First-principles data

1. pyrophanite (MnTiO₃): DFT-HSE06 calculated min. direct gap 3.76 eV, volumetric mass density 4.63 g cm⁻³, decomposition energy (negative if stable) -22 meV atom⁻¹ [experiment: density 4.54 g/cm³ (298 K)]
2. TaAl₁₂ in Im-3: DFT-r2SCAN electric field gradient V_zz at Ta 0.00 ×10²¹ V/m², electric field gradient V_zz at Al -2.20 ×10²¹ V/m², asymmetry parameter η of the Al EFG tensor 0.42, abs(C_Q) for Al 7.81 MHz, highest pure quadrupole resonance frequency of aluminum 2.27 MHz
3. CuNiF₄ in Pc: r²SCAN+U net magnetic moment μ 0.0 μ_B/atom
4. Li₃AlSiO₅ in Pna2₁: DFT-r2SCAN powder SHG coefficient 0.35 pm/V, largest second-harmonic generation d coefficient for all-parallel polarisations 0.84 pm/V, Miller coefficient 0.086 pm/V